Calculated properties

cubic Sc2O3 (Ia-3), Mo_i; DD-RSH-CAM (remark: further charges may be stable); 0–0 transition energy for hole capture starting from charge state +2: 3.86 eV; d_FC (hole capture, initial charge state +2): 1.01 eV; vertical emission energy for radiative hole capture by the +2 state: 2.86 eV; PL FWHM (300 K, hole capture, initial charge +2): 0.66 eV
CsDyZnSe3 (Cmcm); r2SCAN+rVV10; conduction-band effective mass: 0.59 m_0